Computed values

formula; symmetry; theory; result
Mn₂SnS₄; Cmmm, No. 65; LDA; "unit cell volume (14 atoms) 252.9 Å³; volume per atom 18.07 Å³"
ScMgSn; I4/mmm, No. 139; r²SCAN; "unit cell volume (Z = 4) 275.2 Å³; volume per atom 22.93 Å³"
Co2VGe; Fm-3m; r²SCAN; "unit cell volume 187.5 Å³; number of atoms in the cell 16; volume per atom 11.72 Å³"
Zr₄C₂TeSe; P-6m2, No. 187; N12; "unit cell volume 131.9 Å³; number of formula units Z 1"